With DFT-HSE06, we obtain for RbAgCoF6 in P4/nmm a band gap by HSE06 of 2.37 eV.
With DFT-HSE06, we obtain for orthorhombic CsCoO2 in Fdd2, no. 43 a band gap by HSE06 of 3.07 eV.